Computed values

C4 Ta1 W3 in P-6m2, dilute Cu dopant by DFT (r2SCAN) => solution enthalpy ΔH_sol of copper 2.61 eV, ΔH_sol(Cu) at saturation 2.61 eV, ΔV per Cu atom -2.6 Å3, change in heat of solution ΔH_sol on going from the elemental reference to saturation 0.00 eV
B1 C1 Zr4 in Imma, dilute Cu dopant by DFT (r2SCAN) => solution enthalpy ΔH_sol of copper 1.42 eV, ΔH_sol(Cu) at saturation 1.81 eV, ΔV per Cu atom 6.5 Å3, change in heat of solution ΔH_sol on going from the elemental reference to saturation 0.39 eV